{"formula": "In3MgBa", "sg": "I-4m2", "case": "at p = 3 GPa", "xc": "MN15-L", "DOS within ~0.2 eV of E_F [states/eV per atom]": 0.315}
{"formula": "CaLa2MgN", "sg": "P4/mmm", "xc": "r2SCAN+rVV10", "bare intraband plasma frequency ħω_p [eV]": 3.28, "smallest eigenvalue of the unscreened plasma frequency tensor [eV]": 3.17, "energy of the lowest-lying plasmon [eV]": 10.47, "−ε_1/ε_2 at 633 nm": 0.02, "opaque-surface solar absorptance α_sol [%]": 48, "visible light transmittance of a 10 nm film [%]": 36}
{"formula": "W2Cs3Cl9", "sg": "P6_3/mmc", "case": "at 300 kelvin", "xc": "r2SCAN+U+rVV10", "median mean free path of heat carriers [nm]": 17, "median v_g of heat-carrying phonons [km s⁻¹]": 1.4, "median lifetime of heat-carrying phonons [ps]": 10}
{"formula": "RbNdSiC4N8", "sg": "I-4", "xc": "r2SCAN shifted to the HSE06 gap", "n_o(589 nm)": 1.90, "n_c(589 nm)": 1.64}
{"formula": "PdSi2", "sg": "Fm-3m", "xc": "DFT-r2SCAN", "ΔH_f [eV per atom]": -0.14}
{"formula": "Ta2Cu3Tl3S8", "sg": "C2", "case": "Cu_Ta defect", "xc": "DD-RSH-CAM", "trap level E_t − E_v (3−/4−) [eV]": 2.51, "trap depth E_c − E_t (3−/4−) [eV]": 0.59}
{"formula": "W3Ca3N5", "sg": "P-1", "xc": "DFT-r2SCAN", "Ca 3d contribution to N(E_F) in states per eV per Ca atom": 0.14, "W 5d contribution to N(E_F) in states per eV per W atom": 0.38, "N 2p contribution to N(E_F) in states per eV per N atom": 0.088}
{"formula": "Li6Zn13O16", "sg": "P-43n", "xc": "DFT-r2SCAN", "r2SCAN-calculated ε_inf": 3.88}
{"formula": "GdO(NO3)", "sg": "Aem2", "case": "(100) surface", "xc": "r2SCAN+rVV10", "surface electron affinity χ from a semilocal functional [eV]": 4.83, "surface semilocal IP [eV]": 8.19}
{"formula": "Ni4SrBaSi2", "sg": "P-6m2", "xc": "DFT-r2SCAN", "bare intraband plasma frequency ħω_p [eV]": 5.13, "smallest eigenvalue of the unscreened plasma frequency tensor [eV]": 0.74, "energy of the lowest-lying plasmon [eV]": 11.55, "−ε_1/ε_2 at 633 nm": 0.14, "opaque-surface solar absorptance α_sol [%]": 43, "visible light transmittance of a 10 nm film [%]": 37}
{"formula": "Fm-3m Rb2S(111) on P63mc ZnO(10-10)", "xc": "r2SCAN+rVV10", "work of separation W_sep [J m⁻²]": 0.667, "minimum atom–atom distance between film and substrate [Å]": 2.27, "potential step due to the interface dipole [eV]": -1.46}
{"formula": "Hf6C", "sg": "P-31m", "case": "isolated Rh solute atom", "xc": "DFT-PBEsol", "solution energy of Rh relative to its pure element [eV]": 0.11, "enthalpy of solution of Rh at saturation [eV]": 1.92, "change in crystal volume on incorporating a single rhodium impurity [Å3]": -10.0}
{"formula": "PaNpO4", "sg": "P4/mmm", "xc": "DFT-r2SCAN", "ΔH_f [eV per atom]": -3.85}
{"formula": "As2SO2", "sg": "C2", "case": "+3% biaxial strain in the (001) plane", "xc": "PET-MAD-S 1.6+D3(BJ) (machine-learned potential)", "strain energy per atom [meV atom⁻¹]": 8.120, "mean biaxial stress (tension positive) [GPa]": 2.113}
{"formula": "Au3PdBa4", "sg": "Pmm2", "xc": "DFT-r2SCAN", "absorptive part of the interband relative permittivity at 0.5 eV": 24, "absorptive part of the interband relative permittivity at 0.75 eV": 17, "absorptive part of the interband relative permittivity at 1 eV": 14, "absorptive part of the interband relative permittivity at 1.25 eV": 13, "absorptive part of the interband relative permittivity at 1.5 eV": 13, "absorptive part of the interband relative permittivity at 2 eV": 8.4}
{"formula": "Rb2NaUS4", "sg": "P2/m", "xc": "r2SCAN+rVV10 shifted to the HSE06 gap", "computed blueshift of the absorption onset from the bandgap [eV]": 0.38, "photon energy at which the direct absorption coefficient reaches 10 μm⁻¹ [eV]": 3.35, "absorption coefficient at 589 nm from direct transitions [per μm]": 0.00, "limiting efficiency of a 0.5-micrometre-thick solar cell based on the direct absorption spectrum [%]": 7.1}
{"formula": "Zn3In2As2Se2S", "sg": "Imm2", "xc": "DFT-r2SCAN", "energy relative to competing phases [meV atom⁻¹]": 45}
{"formula": "Fe2LaC3", "sg": "Cmcm", "xc": "DFT-r2SCAN", "density of states at the Fermi level [per eV per atom]": 0.077}
{"formula": "KRbCsP", "sg": "F-43m", "xc": "PET-MAD-S 1.6+D3(BJ) (machine-learned potential)", "ΔH_f [eV per atom]": -0.33}
{"formula": "CuBi3GeSe7", "sg": "P6_3", "xc": "MACE-MPA-0 (machine-learned potential)", "VRH shear modulus G [GPa]": 10.76, "VRH Young's modulus [GPa]": 27.56, "C11 [GPa]": 38.16, "C12 [GPa]": 17.51, "C13 [GPa]": 12.25, "C33 [GPa]": 30.97}
{"formula": "(110)-oriented AgIrY2C surface", "sg": "P4/mmm", "case": "2 Y termination above IrAgC", "xc": "DFT-r2SCAN", "vacuum work function [eV]": 3.38}
{"formula": "α-V3S", "case": "S 2p core electrons, reference: 2H-TaS2, in space group 194", "xc": "DFT-r2SCAN", "XPS binding energy referenced to E_F [eV]": 163.81, "core-level ΔE_b [eV]": 3.00, "initial-state core-level shift [eV]": 2.78, "final-state relaxation component of ΔBE [eV]": 0.22}
{"formula": "Zn6Co6Y", "sg": "Immm", "xc": "r2SCAN+SOC", "spin magnetization μ₀M [T]": 0.58}
{"formula": "AlOsRu6Ti6", "sg": "R-3m", "xc": "DFT-r2SCAN", "volumetric mass density [g/cm³]": 9.22, "energy relative to competing phases [meV atom⁻¹]": -5, "atomisation energy per atom [eV per atom]": 6.40, "Fermi-level density of states [per eV per atom]": 0.22}
{"formula": "Ag3Ca2Ba3", "sg": "Cmcm", "xc": "DFT-r2SCAN", "rigidity modulus [GPa]": 8.9, "Young's modulus of elasticity [GPa]": 23.2, "Poisson coefficient": 0.31, "volumetric mass density [g/cm³]": 4.52, "bulk modulus [GPa]": 20.2, "A^U": 0.78}
{"formula": "Al2Ir3Ta", "sg": "P4/mmm", "case": "at p = 10 GPa", "xc": "PET-OMAD-S (machine-learned potential)", "volume [Å3/atom]": 13.6}
{"formula": "P63/mmc La(0001) on P63/mmc InGaO3(0001)", "xc": "r2SCAN+rVV10", "remark": "this method failed a lab check: work of separation", "work of separation W_sep [J m⁻²]": 3.85}
{"formula": "GaS", "sg": "P-6m2", "case": "Cl on S's site, site 2i at 2/3 1/3 0.15, in the growth that favours it most", "xc": "r2SCAN+rVV10 with HSE06 band edges", "defect formation energy E^f for a mid-gap Fermi level [eV]": 1.13}
{"formula": "Br", "sg": "Immm", "xc": "MGGAC", "DOS within ~0.2 eV of E_F [states/eV per atom]": 0.423, "mean carrier speed at the Fermi energy [10⁵ m/s]": 10.41}
{"formula": "P63/mmc Nb4AlC3(0001) on R-3m CdCN2(01-12)", "xc": "r2SCAN+rVV10", "minimum atom–atom distance between film and substrate [Å]": 2.19, "potential step due to the interface dipole [eV]": 0.99}
{"formula": "beta-bismuth tetratitanate", "case": "Cu_Bi defect", "xc": "r2SCAN, against HSE06's band edges", "acceptor ionization energy [eV]": 0.43, "distance of the deepest charge transition level from the closer band edge [eV]": 1.44}
{"formula": "Ca3Cu2O5", "sg": "Immm", "case": "-0.5% biaxial strain in the (010) plane", "xc": "PBEsol+DMFT", "remark": "doubtful: the run may have ended in a false, metastable or unconverged electronic or spin state", "maximum PM-phase persistent d-shell moment [μ_B]": 0.526, "max. instantaneous d moment [μ_B]": 0.862, "quasiparticle mass enhancement": 5.126}